Q: What does r2SCAN+U give for CaLaNiFeO6 (#7)?
A: The zz component of the Ca electric-field-gradient tensor in its principal axis system is -1.92 ×10²¹ V/m², the electric field gradient asymmetry η at the calcium nucleus is 0.47, the Ca NQCC (absolute value) is 1.89 MHz, the highest Ca NQR frequency is 0.396 MHz, the zz component of the La electric-field-gradient tensor in its principal axis system is -8.79 ×10²¹ V/m² and the electric field gradient asymmetry η at the lanthanum nucleus is 0.58.

Q: What does r2SCAN meta-GGA give for BaMnGe (#129)?
A: The zz component of the Ba electric-field-gradient tensor in its principal axis system is 4.55 ×10²¹ V/m², the electric field gradient asymmetry η at the barium nucleus is 0.00, the Ba NQCC (absolute value) is 26.0 MHz, the highest Ba NQR frequency is 13.0 MHz, the zz component of the Mn electric-field-gradient tensor in its principal axis system is 1.35 ×10²¹ V/m² and the electric field gradient asymmetry η at the manganese nucleus is 0.00.

Task: estimate the r2SCAN meta-GGA result for MoFe2B (Cmcm).
Answer: zz component of the Mo electric-field-gradient tensor in its principal axis system 5.98 ×10²¹ V/m², electric field gradient asymmetry η at the molybdenum nucleus 0.83, Mo NQCC (absolute value) 3.18 MHz, highest Mo NQR frequency 0.865 MHz, zz component of the Fe electric-field-gradient tensor in its principal axis system 1.00 ×10²¹ V/m² and electric field gradient asymmetry η at the iron nucleus 0.78

Task: estimate the r2SCAN meta-GGA result for TaRhAu (Imm2).
Answer: zz component of the Rh electric-field-gradient tensor in its principal axis system -7.02 ×10²¹ V/m² and electric field gradient asymmetry η at the rhodium nucleus 0.40